Simulation summary

Within r2SCAN+rVV10, the 121Sb Mössbauer effect in potassium calcium ytterbium antimonide (K₂CaYbSb₂) (space group P-4m2) is found to have a chemical isomer shift of antimony with respect to InSb of 1.34 mm/s, an electric quadrupole interaction parameter eQV_zz for antimony of -1.85 mm/s, a main component V_zz of the EFG tensor at Sb of 4.22 ×10²¹ V/m² and a η of the EFG at Sb of 0.09.
The 121Sb Mössbauer effect in NaSr₃Sb₂H (space group Immm) was studied in r2SCAN+rVV10, where its chemical isomer shift of antimony with respect to InSb equals 1.57 mm/s, its electric quadrupole interaction parameter eQV_zz for antimony equals -2.18 mm/s, its main component V_zz of the EFG tensor at Sb equals 4.97 ×10²¹ V/m² and its η of the EFG at Sb equals 0.56.
The 121Sb Mössbauer spectrum of Ba2SbO2Se2 (space group I4/mmm) was studied in DFT-r2SCAN, where its chemical isomer shift of antimony with respect to InSb equals -3.52 mm/s, its electric quadrupole interaction parameter eQV_zz for antimony equals 7.38 mm/s, its main component V_zz of the EFG tensor at Sb equals -16.8 ×10²¹ V/m² and its η of the EFG at Sb equals 0.00.
Within DFT-r2SCAN, the 121Sb Mössbauer spectrum of ScTiSb (space group P4/nmm) is found to have a chemical isomer shift of antimony with respect to InSb of 2.22 mm/s, an electric quadrupole interaction parameter eQV_zz for antimony of -0.37 mm/s, a main component V_zz of the EFG tensor at Sb of 0.84 ×10²¹ V/m² and a η of the EFG at Sb of 0.65.
Within DFT-r2SCAN, the 121Sb Mössbauer spectrum of Mg2FeSbO6 (space group P21/m) is found to have a chemical isomer shift of antimony with respect to InSb of 7.93 mm/s, an electric quadrupole interaction parameter eQV_zz for antimony of -7.23 mm/s, a main component V_zz of the EFG tensor at Sb of 16.5 ×10²¹ V/m² and a η of the EFG at Sb of 0.25.
The 121Sb Mössbauer effect in scandium zirconium antimonide (ScZr₂Sb₂) (space group P4/mbm) was studied in DFT-r2SCAN, where its chemical isomer shift of antimony with respect to InSb equals 1.88 mm/s, its electric quadrupole interaction parameter eQV_zz for antimony equals -2.05 mm/s, its main component V_zz of the EFG tensor at Sb equals 4.68 ×10²¹ V/m² and its η of the EFG at Sb equals 0.40.
The 121Sb Mössbauer effect in cesium lithium bismuth antimonide (Cs₂Li₄BiSb) (space group Pmm2) was studied in r2SCAN+rVV10, where its chemical isomer shift of antimony with respect to InSb equals 1.64 mm/s, its electric quadrupole interaction parameter eQV_zz for antimony equals -2.42 mm/s, its main component V_zz of the EFG tensor at Sb equals 5.51 ×10²¹ V/m² and its η of the EFG at Sb equals 0.30.
Within DFT-r2SCAN, the 121Sb Mössbauer effect in Hf₂GeSb (space group P6₃/mmc) is found to have a chemical isomer shift of antimony with respect to InSb of 1.72 mm/s, an electric quadrupole interaction parameter eQV_zz for antimony of 1.10 mm/s, a main component V_zz of the EFG tensor at Sb of -2.51 ×10²¹ V/m² and a η of the EFG at Sb of 0.00.
The 121Sb Mössbauer effect in magnesium niobium antimonide (Mg₁₄NbSb) (space group P-6m2) was studied in DFT-r2SCAN, where its chemical isomer shift of antimony with respect to InSb equals -0.53 mm/s, its electric quadrupole interaction parameter eQV_zz for antimony equals 0.93 mm/s, its main component V_zz of the EFG tensor at Sb equals -2.11 ×10²¹ V/m² and its η of the EFG at Sb equals 0.09.
Within r2SCAN+rVV10, the 121Sb Mössbauer effect in Sb₂Te₃ (space group P-3m1) is found to have a chemical isomer shift of antimony with respect to InSb of -6.15 mm/s.
Within r2SCAN+rVV10, the 121Sb Mössbauer effect in strontium lead antimonide (SrPb₂Sb₂) (space group R-3m) is found to have a chemical isomer shift of antimony with respect to InSb of 0.31 mm/s, an electric quadrupole interaction parameter eQV_zz for antimony of 3.56 mm/s, a main component V_zz of the EFG tensor at Sb of -8.13 ×10²¹ V/m² and a η of the EFG at Sb of 0.00.
Within r2SCAN+rVV10, the 121Sb Mössbauer spectrum of Bi2SbTe (space group R-3m) is found to have a chemical isomer shift of antimony with respect to InSb of -1.39 mm/s.